Calculated properties

r2SCAN+U+rVV10 run on BaMnCl6 (C2/c) finished: effective density of states in the valence band at 300 K = 7.5e+20 cm^-3, energy offset ΔE to the next same-spin valence band = 0.00 eV, energy offset to the valence-band maximum of the other spin channel = 0.01 eV
r2SCAN with HSE06 band edges run on crystalline Ru3Nb/amorphous HfO2 interface, with 4.5 O/nm² at the interface (remark: a learned potential made the glass; doubtful) finished: Schottky barrier to the valence band = 3.376 eV
DFT-r2SCAN run on SrCa2SbN (P4/mmm) finished: bulk-to-shear modulus ratio = 1.19, P-wave velocity V_P = 5.46 km s⁻¹, S-wave velocity V_S = 3.44 km s⁻¹, mean sound velocity v_m = 3.79 km s⁻¹, T_Debye = 388 K, κ_min = 0.81 W/m-K
r2SCAN+U+rVV10 and HSE06 run on double perovskite cesium sodium iron chloride finished: maximum polar-mode LO frequency ω_LO = 309 cm-1
DFT-r2SCAN run on Ho5YN6 (C2/m) finished: atomic volume = 14 Å3/atom
r2SCAN with HSE06 band edges run on Y3GaS6 (Cmc21), substitutional N on the S site, Wyckoff position 8b at (0.16, 0.23, 0.8), most favourable chemical potential limit for the defect finished: E_form (E_F at midgap) = 1.92 eV
r2SCAN with HSE06 band edges run on 4H-SiC(0001) with a HfC overlayer (remark: this method failed its lab check) finished: Schottky barrier to the conduction band = 1.41 eV, Schottky barrier to the valence band = 1.72 eV
r2SCAN with HSE06 band edges run on Ba2Si3O8 (P21/c), interstitial Ba (remark: further charges may be stable) finished: (2+/1+) level relative to the valence band maximum = 5.03 eV, (2+/1+) level's depth below the conduction band minimum = 1.27 eV
DFT-r2SCAN run on Pd8Ge2Si (C2/m) finished: net magnetization = 0.0 μB/atom
r2SCAN+U run on Rb2Ni3PdF12 (R-3m) finished: effective density of states in the valence band at 300 K = 1.3e+20 cm^-3, energy offset ΔE to the next same-spin valence band = 0.29 eV, energy offset to the valence-band maximum of the other spin channel = 0.23 eV
DFT-r2SCAN run on M-type lutetium tantalate (C2/c) finished: orientation-averaged linear CTE (1000 K) = 8.9 ppm/°C
r2SCAN+rVV10 run on Bi4InTe7 (P-3m1) finished: interband imaginary permittivity ε″ at 3 eV = 20, interband imaginary permittivity ε″ at 5 eV = 2.6